At the r²SCAN level, Ba2SrGa2 (space group Immm) shows a ΔH_f of -0.4 eV/atom.
At the r2SCAN+rVV10 level, Y2C electride (space group R-3m) (at 600 K) shows a median velocity of phonons carrying heat along the best-conducting direction of 2.4 km s⁻¹ and a median lifetime of heat-carrying phonons along the direction of highest thermal conductivity of 7.0 ps.
According to r²SCAN, Ba5Ga2As (space group I4/mcm) has a ΔH_f of -0.6 eV/atom.
At the HISS level, ScPt2In (space group Fm-3m) shows a calculated bandgap energy of 0.0 eV.
At the r2SCAN+rVV10 level, Gd₃BiO₃(001) [C2/m]/ZrSe₂(0001) [P3̄m1] shows an interfacial work of separation of 1.21 J m-2 and a shortest nearest-neighbor distance across the interface of 2.93 Å.
According to EAM (force field), NiAu (space group P4/nmm) (at 4 GPa) has a lowest optical-branch frequency at the BZ center (negative for an imaginary mode) of 82.17 cm-1.
According to r²SCAN, Ca₅Zn₂Sn₅ (space group Immm) (remark: metallic, and in good metals electrons carry most of the heat) has a Pugh's ratio B/G of 1.61, a speed of longitudinal sound waves of 4.17 km s⁻¹, a sound velocity v_T (shear mode) of 2.43 km s⁻¹, a Debye-averaged speed of sound of 2.70 km s⁻¹, a Debye temperature of 269 K and a minimum lattice thermal conductivity of 0.56 W/m·K.
At the r²SCAN level, Ni₉IrGe₂ (space group P4/mmm) shows a principal EFG component V_zz at the Ge site of -0.17 ×10²¹ V/m², a η_Q(Ge) of 0.00, a modulus of the germanium nuclear quadrupole coupling e²Qq/h of 0.789 MHz and a highest zero-field quadrupole resonance frequency of the Ge nuclei of 0.131 MHz.
At the HSE level, Sr₂HfTiO₆ (space group P4/mmm) (at 2.5 GPa) shows a strong-absorption onset (α = 10 μm⁻¹) of 4.794 eV, a spectral reflectance at 589 nm of 12.14 %, a RI at 589 nm of 2.070, an extinction coefficient κ (λ = 589 nm) of 0.000, a RI at 193 nm of 1.927 and an extinction coefficient κ (λ = 193 nm) of 0.704.
At the GGA-PBEsol level, α-potassium hydrogen fluoride shows a lowest optical-branch frequency at the BZ center (negative for an imaginary mode) of 103.0 cm-1.
According to r²SCAN, MgSc2HfO6 (space group R3) has a peak center of the strongest Raman line of 566 cm-1, a percent area of the most intense Raman band of 16, a differential Raman cross section per unit volume of the strongest line of 56 ×10⁻⁹ per cm per sr, a total Raman scattering efficiency of 340 ×10⁻⁹ per cm per sr and a directionally averaged high-frequency permittivity of 4.07.
At the HSE06 + SOC level, electrons as charge carriers in ZnCo₂Se₄ (space group Fd3̄m) shows a S at carrier concentration 1e+18 cm⁻³ and T = 600 K of -727 μV K⁻¹, a S at carrier concentration 1e+19 cm⁻³ and T = 600 K of -531 μV K⁻¹, a S at carrier concentration 1e+20 cm⁻³ and T = 600 K of -334 μV K⁻¹ and a S at carrier concentration 1e+21 cm⁻³ and T = 600 K of -148 μV K⁻¹.